compound, symmetry, case, theory, calculated bandgap energy [eV], observed
NaTl2AgMo9Se11, Cc, -, hybrid DFT (HSE06), 1.53, -
In₃Se₄, R3̄m, at 4 gigapascals, HSE06+D3(BJ), 0.00, "In3Se4 (phase not stated): optical gap = 0.55 eV (approximate, self-doped n-type)"
KNbOBr2Cl2, C2, -, hybrid DFT (HSE06), 3.00, -
KTlZn₂Bi₂, P3̄m1, -, SCAN, 0.00, -
Rb₂NaNbO₄, I4̄2m, -, DFT (PBEsol), 3.25, -
Mg₂V₂O₇, C2/m, "(110)-oriented surface, t_film = 10.1 Å", hybrid DFT (HSE06), 4.62, -
La3Ni2O7, Cmcm, -, r²SCAN+U, 0.00, -
Na2PtS2, Cmc21, -, hybrid DFT (HSE06), 2.25, -
MgTiNi₂, Fm3̄m, -, hybrid DFT (HSE06), 0.00, -
Ca₅O₄(OH)₂, P3̄m1, -, r²SCAN+rVV10, 4.48, -
AlSe, R-3m, -, r²SCAN+rVV10, 1.43, -
ordered ScP₀.₂As₀.₈, Immm, -, GAM, 0.00, -
AlTiZnGa, Pmmm, -, AM05, 0.00, -
U₃Co₂Si₇, Cmmm, -, DFT (r2SCAN), 0.00, -
La₁₅AuO₂₄, I4/m, -, HSEsol, 3.88, -
LiZrP, I4/mmm, -, DFT (r2SCAN), 0.00, -
SnTa₃S₈, P6₃mc, -, DFT (r2SCAN), 0.00, -
CsCuScS₃, Cmcm, -, hybrid DFT (HSE06), 0.21, -
NiGe₂F₆, C2/m, -, evGW0@r²SCAN, 7.05, -
Cu₅AlSi₂, Pbam, -, hybrid DFT (HSE06), 0.00, -
C₁₀H₁₂CoNO₇P, P1̄, -, hybrid DFT (HSE06), 2.82, -
LiNbO3-type MgTiO₃, R3c, -, hybrid DFT (HSE06), 5.11, "MgTiO3 (geikielite, R-3): band gap = 3.7 eV"
BaAuAs, P6₃/mmc, -, hybrid DFT (HSE06), 0.00, -
C₆H₁₅N₃OP₂, P3̄, -, hybrid DFT (HSE06), 5.53, -